Simulation summary

formula	space group	method	remark	result
Fe₃Se₃S	R3̄m	DFT-HSE06	doubtful	volume of the unit cell (hexagonal axes, 42 atoms) 874.3 Å³
3C-Ag	-	DFT-r2SCAN	-	volume of the unit cell (4 atoms) 69.25 Å³